SCAN+rVV10 run on ScCu4Zn in F-43m finished: unit-cell volume = 316.1 Å³, number of atoms in the cell = 24
r²SCAN+rVV10 run on BaB2ZrS3O3 in P1 finished: unit-cell volume (Z = 1) = 175.3 Å³